Calculated properties

Calculations on TlPbBr3 [I4/mcm] with PBEsol yield a CBM effective mass of 0.21 mₑ.
Calculations on 3R-AgCoO2 with r2SCAN+U yield a CBM effective mass of 0.69 mₑ.
Calculations on Ho2(C2O4)(HPO3)2·4H2O [P-1] with r²SCAN yield a CBM effective mass of 12.00 mₑ.
Calculations on CsKLaBiS4 [P2/m] (in the CsKLaBiSe4 lattice) with HSE06 yield a CBM effective mass of 0.38 mₑ.
With r²SCAN, we obtain for Li2Ga2SSe3 [C2] a CBM effective mass of 0.30 mₑ.
Calculations on C24H24MnN2O8 [P-1] with r2SCAN+rVV10 yield a CBM effective mass of 8.00 mₑ.
With r2SCAN+rVV10, we obtain for VS2I2 [P-1] a CBM effective mass of 6.90 mₑ.
Calculations on CdTa2O6 [Imm2] with r²SCAN (remark: doubtful) yield a CBM effective mass of 0.78 mₑ.